Calculated properties

CaLaGa3S7 (No. 4) by DFT (r2SCAN) (remark: signs depend on the cell's orientation) → Pockels coefficient (r61) -0.19 pm/V, Pockels coefficient (r41) -0.04 pm/V
β-silicon nitride, O–H defect pair (O_i–H_i) by hybrid DFT (HSE06) → binding energy (positive if they attract) (Fermi level at the valence band's top) 0.35 eV, binding energy (positive if they attract) (between neutral defects) 3.14 eV
Ti2Ta2Nb5 (No. 2) by DFT (r2SCAN) → formation energy 0.02 eV/atom
EuPS3 (No. 14) by DFT (r2SCAN) → gap slope with pressure -38.7 meV/GPa, theoretical gap slope with log volume 1.32 eV, theoretical least direct gap slope with log volume 1.28 eV, log moment slope with log volume 0.01, hydrostatic bulk modulus 34.1 GPa
Ba2TmPaS6 (No. 14) by r²SCAN+rVV10 shifted to the HSE06 gap → refractive index at long wavelengths 2.38, electronic permittivity 5.64, refractive index at 589 nm 2.53, birefringence at long wavelengths 0.009, birefringence at 589 nm 0.012, Abbe number 11
C5H5AgClN3O3 (No. 18), H vacancy (V_H), Wyckoff 4c, x = 0.26, y = 0.53, z = 0.7, at equilibrium with the competing phases the host would decompose into by r²SCAN+rVV10 with HSE06 band edges → formation energy with Fermi level at valence band top (charge 0) 1.57 eV, formation energy with Fermi level at valence band top (charge -1) 3.38 eV
Sr2CdPAs (No. 36), (110)-oriented surface, 12.6 Å thick layer by DFT (LDA) (remark: doubtful: it includes the strain energy of another functional's geometry) → surface energy 0.98 J/m2
Y2MgPt3Ge4 (P-4m2) by DFT (r2SCAN) → mean Bader basin volume (Y) 15.8 Å³, mean Bader basin volume (Mg) 5.5 Å³, mean Bader basin volume (Pt) 25.1 Å³, mean Bader basin volume (Ge) 18.6 Å³